First-principles data

Calculations on SrMg2Ag2Sn2 in R-3m with r2SCAN yield a plasma frequency of 3.89 eV, a rms Fermi velocity of 7.73 ×10⁵ m/s, a resistivity times mean free path of 25.9 ×10⁻¹⁶ Ω m², a lowest plasma frequency of 3.15 eV, a highest plasma frequency of 4.21 eV and a resistivity times mean free path along best axis of 22.4 ×10⁻¹⁶ Ω m².
With r2SCAN, we obtain for orthorhombic MnNiGe in Pnma a states at the Fermi level of 0.45 per eV per atom.
Calculations on NpAm(PO4)2 in P-1 with r2SCAN yield a sizes of spin moments (with spin-orbit coupling, Np) of 3.26 μB, a sizes of spin moments (with spin-orbit coupling, Am) of 5.49 μB and a net spin moment (with spin-orbit coupling) of 9.71 μB per formula unit.
With r2SCAN, we obtain for WMoBe4 in P-3m1 an absorption of a small sphere in water (400 to 700 nm) of 11 μm²/μm³ and an absorption of a small sphere in water (700 to 1350 nm) of 3.6 μm²/μm³.
Calculations on Co2NiSi2 in Pmma with r2SCAN yield a net magnetic moment of 0.10 μB/atom.
With r2SCAN, we obtain for ScSbO4 in I41md (temperature: 300) a lattice thermal conductivity in its best direction at 300 K by the Boltzmann equation in r2SCAN of 22.07 W/(m K), a mean lattice thermal conductivity with one isotope of each element at 300 K by the Boltzmann equation in r2SCAN of 19.70 W/(m K), a share of the heat-carrying phonons' scattering that is by four-phonon collisions at 300 K by the Boltzmann equation in r2SCAN of 3.0 %, a free path beyond which half of the heat is carried at 300 K by the Boltzmann equation in r2SCAN of 74.5 nm, a lattice thermal conductivity along a at 300 K by the Boltzmann equation in r2SCAN of 18.40 W/(m K) and a lattice thermal conductivity along b at 300 K by the Boltzmann equation in r2SCAN of 18.40 W/(m K).
Calculations on Ba5Bi2O2 in C2/m with HSE06 + spin-orbit coupling yield a undoped Seebeck coefficient (600 K) of -251 μV/K and a undoped Seebeck coefficient (900 K) of -270 μV/K.
With r2SCAN shifted to the HSE06 gap, we obtain for CaC2O4 in C2/m a refractive index at long wavelengths of 1.51, an electronic permittivity of 2.29, a refractive index at 589 nm of 1.53, a birefringence at long wavelengths of 0.170, a birefringence at 589 nm of 0.181 and a Abbe number of 50.